Calculated properties

- ZnTi₄C₂Sb in P6̄m2, no. 187: r2SCAN meta-GGA distance to the convex hull 74 meV per atom, cohesive energy Ec 5.43 eV atom⁻¹, DOS at EF 0.47 per eV per atom, bare Sommerfeld coefficient 8.96 mJ/(mol K²), density ρ 5.84 g/cm^3, energy of formation including the spin-orbit interaction -0.680 eV atom⁻¹
- IrTlO₃ in R3̄, no. 148: r2SCAN+rVV10 distance to the convex hull 127 meV per atom, cohesive energy Ec 4.53 eV atom⁻¹, DOS at EF 0.26 per eV per atom, bare Sommerfeld coefficient 3.00 mJ/(mol K²), density ρ 9.56 g/cm^3, energy of formation including the spin-orbit interaction -0.840 eV atom⁻¹
- Cu₃AsSe₂S₂ in Fmm2, no. 42: r2SCAN meta-GGA distance to the convex hull 28 meV per atom, cohesive energy Ec 3.42 eV atom⁻¹, DOS at EF 0.15 per eV per atom, bare Sommerfeld coefficient 2.88 mJ/(mol K²), density ρ 5.13 g/cm^3
- InPt₂Mg₃Ca₂ in Cm, no. 8: r2SCAN meta-GGA distance to the convex hull 28 meV per atom, cohesive energy Ec 3.61 eV atom⁻¹, DOS at EF 0.51 per eV per atom, bare Sommerfeld coefficient 9.68 mJ/(mol K²), density ρ 6.05 g/cm^3, energy of formation including the spin-orbit interaction -0.710 eV atom⁻¹
- TiLaSi in P4/nmm, no. 129: r2SCAN meta-GGA distance to the convex hull 23 meV per atom, cohesive energy Ec 5.07 eV atom⁻¹, DOS at EF 0.50 per eV per atom, bare Sommerfeld coefficient 3.54 mJ/(mol K²), density ρ 5.09 g/cm^3
- AuTi₄AsN₂ in P6̄m2, no. 187: r2SCAN meta-GGA distance to the convex hull 80 meV per atom, cohesive energy Ec 5.63 eV atom⁻¹, DOS at EF 0.40 per eV per atom, bare Sommerfeld coefficient 7.52 mJ/(mol K²), density ρ 7.79 g/cm^3, energy of formation including the spin-orbit interaction -1.317 eV atom⁻¹
- Ga₃Au₄Ag₂ in Cmce, no. 64: r2SCAN meta-GGA distance to the convex hull 58 meV per atom, cohesive energy Ec 3.21 eV atom⁻¹, DOS at EF 0.32 per eV per atom, bare Sommerfeld coefficient 6.84 mJ/(mol K²), density ρ 12.34 g/cm^3, energy of formation including the spin-orbit interaction -0.122 eV atom⁻¹
- NiCsP in P1̄, no. 2: r2SCAN+rVV10 distance to the convex hull 0.0 meV per atom, cohesive energy Ec 3.60 eV atom⁻¹, DOS at EF 0.46 per eV per atom, bare Sommerfeld coefficient 3.27 mJ/(mol K²), density ρ 4.11 g/cm^3
- In₂MgBaGe in Imm2, no. 44: r2SCAN meta-GGA distance to the convex hull 60 meV per atom, cohesive energy Ec 2.96 eV atom⁻¹, DOS at EF 0.27 per eV per atom, bare Sommerfeld coefficient 3.15 mJ/(mol K²), density ρ 5.59 g/cm^3
- RbAmTe4 in P4/nbm: r2SCAN+rVV10 distance to the convex hull 4 meV per atom, cohesive energy Ec 3.24 eV atom⁻¹, DOS at EF 0.47 per eV per atom, bare Sommerfeld coefficient 6.66 mJ/(mol K²), density ρ 6.47 g/cm^3, energy of formation including the spin-orbit interaction -0.992 eV atom⁻¹
- InSc₂N in P6₃/mmc, no. 194: r2SCAN meta-GGA distance to the convex hull 40 meV per atom, cohesive energy Ec 5.14 eV atom⁻¹, DOS at EF 0.54 per eV per atom, bare Sommerfeld coefficient 5.12 mJ/(mol K²), density ρ 5.30 g/cm^3
- Ni₂La₅As in I4/mcm, no. 140: r2SCAN meta-GGA distance to the convex hull 75 meV per atom, cohesive energy Ec 4.52 eV atom⁻¹, DOS at EF 0.99 per eV per atom, bare Sommerfeld coefficient 18.72 mJ/(mol K²), density ρ 6.94 g/cm^3
- skutterudite Ru₄PrSb₁₂: r2SCAN meta-GGA (remark: 4f levels left out) distance to the convex hull 0.0 meV per atom, DOS at EF 0.49 per eV per atom, bare Sommerfeld coefficient 19.7 mJ/(mol K²), density ρ 8.19 g/cm^3, energy of formation including the spin-orbit interaction -0.378 eV atom⁻¹ [experimental value: Sommerfeld coefficient = 59 mJ/(mol K²) (filled skutterudite, approximate, specific heat)]
- PtIr₇Rh₂ in P1̄, no. 2: r2SCAN meta-GGA distance to the convex hull 29 meV per atom, cohesive energy Ec 6.64 eV atom⁻¹, DOS at EF 1.03 per eV per atom, bare Sommerfeld coefficient 24.3 mJ/(mol K²), density ρ 20.42 g/cm^3, energy of formation including the spin-orbit interaction 0.000 eV atom⁻¹
- Ni₉LaGe₄ in I4/mcm, no. 140: r2SCAN meta-GGA distance to the convex hull 12 meV per atom, cohesive energy Ec 4.77 eV atom⁻¹, DOS at EF 0.83 per eV per atom, bare Sommerfeld coefficient 27.3 mJ/(mol K²), density ρ 8.68 g/cm^3
- Cu₂ScYGe₂ in P3̄m1, no. 164: r2SCAN meta-GGA distance to the convex hull 20 meV per atom, cohesive energy Ec 4.67 eV atom⁻¹, DOS at EF 0.29 per eV per atom, bare Sommerfeld coefficient 4.08 mJ/(mol K²), density ρ 6.35 g/cm^3
- In₃CuBa₂ in Cm, no. 8: r2SCAN meta-GGA distance to the convex hull 88 meV per atom, cohesive energy Ec 2.96 eV atom⁻¹, DOS at EF 0.69 per eV per atom, bare Sommerfeld coefficient 9.78 mJ/(mol K²), density ρ 6.26 g/cm^3
- GeMoTe6 in C2/m: r2SCAN+rVV10 distance to the convex hull 67 meV per atom, cohesive energy Ec 3.20 eV atom⁻¹, DOS at EF 0.40 per eV per atom, bare Sommerfeld coefficient 7.44 mJ/(mol K²), density ρ 6.73 g/cm^3, energy of formation including the spin-orbit interaction -0.060 eV atom⁻¹
- GaAgLa₄ in P4/mcc, no. 124: r2SCAN meta-GGA distance to the convex hull 68 meV per atom, cohesive energy Ec 3.85 eV atom⁻¹, DOS at EF 1.12 per eV per atom, bare Sommerfeld coefficient 15.78 mJ/(mol K²), density ρ 6.78 g/cm^3
- Ga₂PtRh in P4/mmm, no. 123: r2SCAN meta-GGA distance to the convex hull 91 meV per atom, cohesive energy Ec 4.83 eV atom⁻¹, DOS at EF 0.30 per eV per atom, bare Sommerfeld coefficient 2.84 mJ/(mol K²), density ρ 12.81 g/cm^3, energy of formation including the spin-orbit interaction -0.609 eV atom⁻¹
- Ti₄CaSe₈ in R3̄m, no. 166: r2SCAN meta-GGA distance to the convex hull 11 meV per atom, cohesive energy Ec 4.63 eV atom⁻¹, DOS at EF 0.52 per eV per atom, bare Sommerfeld coefficient 16.0 mJ/(mol K²), density ρ 4.53 g/cm^3
- Be₁₃Dy in Fm3̄c, no. 226: r2SCAN meta-GGA distance to the convex hull 0.0 meV per atom, DOS at EF 0.17 per eV per atom, bare Sommerfeld coefficient 5.7 mJ/(mol K²), density ρ 3.52 g/cm^3 [experimental value: density = 3.459 g/cm³ (X-ray density)]
- PdRh₃Y₄ in P4/mmm, no. 123: r2SCAN meta-GGA distance to the convex hull 10 meV per atom, cohesive energy Ec 5.49 eV atom⁻¹, DOS at EF 0.53 per eV per atom, bare Sommerfeld coefficient 9.92 mJ/(mol K²), density ρ 7.89 g/cm^3
- CrCu₂Rb₂Te₄ in C2/m, no. 12: r2SCAN+rVV10 distance to the convex hull 2 meV per atom, cohesive energy Ec 3.26 eV atom⁻¹, DOS at EF 0.28 per eV per atom, bare Sommerfeld coefficient 5.94 mJ/(mol K²), density ρ 5.67 g/cm^3, energy of formation including the spin-orbit interaction -0.627 eV atom⁻¹
- AuNb₆Ti in Amm2, no. 38: r2SCAN meta-GGA distance to the convex hull 25 meV per atom, cohesive energy Ec 5.94 eV atom⁻¹, DOS at EF 0.77 per eV per atom, bare Sommerfeld coefficient 14.48 mJ/(mol K²), density ρ 9.41 g/cm^3, energy of formation including the spin-orbit interaction -0.114 eV atom⁻¹
- Hf2TiC2 in Pmmn: r2SCAN meta-GGA distance to the convex hull 93 meV per atom, cohesive energy Ec 7.36 eV atom⁻¹, DOS at EF 0.39 per eV per atom, bare Sommerfeld coefficient 4.55 mJ/(mol K²), density ρ 10.15 g/cm^3, energy of formation including the spin-orbit interaction -0.829 eV atom⁻¹
- Y4AgAl12 in Im-3m: r2SCAN meta-GGA distance to the convex hull 14 meV per atom, cohesive energy Ec 4.11 eV atom⁻¹, DOS at EF 0.33 per eV per atom, bare Sommerfeld coefficient 13.1 mJ/(mol K²), density ρ 4.00 g/cm^3
- SnAlSr in P6̄m2, no. 187: r2SCAN meta-GGA distance to the convex hull 21 meV per atom, cohesive energy Ec 3.39 eV atom⁻¹, DOS at EF 0.32 per eV per atom, bare Sommerfeld coefficient 2.25 mJ/(mol K²), density ρ 4.42 g/cm^3, energy of formation including the spin-orbit interaction -0.509 eV atom⁻¹
- NbTa₄C₄ in I4/m, no. 87: r2SCAN meta-GGA distance to the convex hull 11 meV per atom, cohesive energy Ec 8.34 eV atom⁻¹, DOS at EF 0.33 per eV per atom, bare Sommerfeld coefficient 7.11 mJ/(mol K²), density ρ 13.12 g/cm^3, energy of formation including the spin-orbit interaction -0.700 eV atom⁻¹
- Bi₂Yb in Cmcm, no. 63: r2SCAN+rVV10 distance to the convex hull 0.0 meV per atom, cohesive energy Ec 3.10 eV atom⁻¹, DOS at EF 0.53 per eV per atom, bare Sommerfeld coefficient 3.78 mJ/(mol K²), density ρ 11.19 g/cm^3, energy of formation including the spin-orbit interaction -0.630 eV atom⁻¹
- SnGaZr₂ in P2₁/m, no. 11: r2SCAN meta-GGA distance to the convex hull 57 meV per atom, cohesive energy Ec 5.02 eV atom⁻¹, DOS at EF 0.42 per eV per atom, bare Sommerfeld coefficient 3.96 mJ/(mol K²), density ρ 7.30 g/cm^3, energy of formation including the spin-orbit interaction -0.650 eV atom⁻¹
- Pt₁₂Cr₃V in P4/mmm, no. 123: r2SCAN meta-GGA distance to the convex hull 0.0 meV per atom, cohesive energy Ec 5.60 eV atom⁻¹, DOS at EF 1.18 per eV per atom, bare Sommerfeld coefficient 44.6 mJ/(mol K²), density ρ 17.89 g/cm^3, energy of formation including the spin-orbit interaction -0.376 eV atom⁻¹